Calculated properties

Calculations on Li₂NiH₄ in I4/mmm, No. 139 with r2SCAN meta-GGA yield a density of 2.20 g/cm³ and a cohesive energy of 2.74 eV/atom.
Calculations on RbTcF₅ in C2/c, No. 15 with r2SCAN+rVV10 yield a density of 4.10 g/cm³ and a cohesive energy of 4.41 eV/atom.
Calculations on Pd₂CuBe in Fm3̄m, No. 225 with DFT (PBEsol) yield a density of 9.80 g/cm³ and a states at Fermi level of 0.17 per eV per atom.
With r2SCAN meta-GGA, we obtain for Pt₃In₂S₂ in R3̄m, No. 166 a density of 10.77 g/cm³, an energy above competing phases of 129 meV/atom, a cohesive energy of 4.45 eV/atom and a states at Fermi level of 0.31 per eV per atom.
Calculations on wurtzite LiBr with r2SCAN meta-GGA yield a density of 2.88 g/cm³, an energy above competing phases of -922 meV/atom and a cohesive energy of 3.20 eV/atom. As measured, LiBr (cubic, Fm-3m) has a density of 3.46 g/cm³ (298 K). As measured, LiBr (rock salt, Fm-3m) has a cohesive energy of 3.1 eV per atom.
With r2SCAN meta-GGA, we obtain for CsCo(CO₃)₂ in R3̄, No. 148 a density of 4.00 g/cm³ and a cohesive energy of 5.29 eV/atom.
With r2SCAN meta-GGA, we obtain for RbTcF₈ in I4mm, No. 107 a density of 3.68 g/cm³, an energy above competing phases of -60 meV/atom and a cohesive energy of 3.61 eV/atom.
With r2SCAN+rVV10, we obtain for Al(OH)₂F·2H₂O in Pnnm, No. 58 a density of 2.15 g/cm³, an energy above competing phases of 15 meV/atom and a cohesive energy of 4.21 eV/atom.
Calculations on La₃DyFe₄O₁₂ in Pm, No. 6 with r2SCAN+U yield a density of 6.88 g/cm³ and an energy above competing phases of 12 meV/atom.
With DFT (PBE), we obtain for LiMg2ReN4 in Pmn21 a density of 4.79 g/cm³, an energy above competing phases of -179 meV/atom and a cohesive energy of 4.86 eV/atom.
Calculations on AlB2-type MgB2 in P6/mmm with r2SCAN meta-GGA yield a density of 2.66 g/cm³, an energy above competing phases of -29 meV/atom, a cohesive energy of 4.88 eV/atom and a states at Fermi level of 0.22 per eV per atom. As measured, it has a density of 2.57 g/cm³ (hexagonal, 298 K) and a cohesive energy of 323.3 kcal/mol (derived from the formation enthalpy).
With r2SCAN meta-GGA, we obtain for HfFe₂P₂ in I4/mmm, No. 139 a density of 9.43 g/cm³, a cohesive energy of 5.22 eV/atom and a states at Fermi level of 0.39 per eV per atom.
Calculations on Ti₂RhIrSn₂ in P2₁/m, No. 11 (no spin) with r2SCAN+rVV10 yield a density of 9.94 g/cm³, a cohesive energy of 5.56 eV/atom and a states at Fermi level of 0.675 per eV per atom.
With r2SCAN+U, we obtain for Rb₂CuTi₂F₁₂ in C2/m, No. 12 a density of 3.39 g/cm³ and an energy above competing phases of 42 meV/atom.
Calculations on DyAuIn in P6̄2m, No. 189 with DFT (PBE) yield a density of 11.34 g/cm³, an energy above competing phases of -47 meV/atom and a states at Fermi level of 0.38 per eV per atom.
Calculations on defect pyrochlore CsTaTeO₆ in Imma, No. 74 with r2SCAN meta-GGA yield a density of 6.49 g/cm³ and a cohesive energy of 5.28 eV/atom.
With r2SCAN+rVV10, we obtain for NaBa₃Cl₇ in P6₃, No. 173 a density of 3.47 g/cm³, an energy above competing phases of 62 meV/atom and a cohesive energy of 4.35 eV/atom.
With r2SCAN+rVV10, we obtain for K₂PbGeH₆ in Pm, No. 6 a density of 3.42 g/cm³, an energy above competing phases of 49 meV/atom and a cohesive energy of 2.42 eV/atom.
With r2SCAN+rVV10, we obtain for ThGaH in Cmcm, No. 63 a density of 9.70 g/cm³, a cohesive energy of 4.63 eV/atom and a states at Fermi level of 0.202 per eV per atom.
With DFT (PBE), we obtain for Cs₂MoRe₂As₃ in Amm2, No. 38 a density of 7.06 g/cm³, an energy above competing phases of -45 meV/atom, a cohesive energy of 4.39 eV/atom and a states at Fermi level of 0.16 per eV per atom.
With r2SCAN meta-GGA, we obtain for vacancy-ordered double perovskite Cs₂PdBr₆ in Fm3̄m, No. 225 a density of 4.53 g/cm³, an energy above competing phases of -46 meV/atom and a cohesive energy of 2.68 eV/atom.
Calculations on kieserite-type NiSeO₄·H₂O with r2SCAN+U yield a density of 3.91 g/cm³ and an energy above competing phases of -34 meV/atom. When it is measured, the density is 3.932 g/cm³ (298 K, X-ray density, X-ray powder diffraction).
Calculations on NaCaBiSe₃ in Cc, No. 9 with r2SCAN+rVV10 yield a density of 5.37 g/cm³, an energy above competing phases of 22 meV/atom and a cohesive energy of 3.66 eV/atom.
Calculations on PbS₂O₇ in P1̄, No. 2 with r2SCAN+rVV10 yield a density of 4.80 g/cm³ and a cohesive energy of 4.40 eV/atom.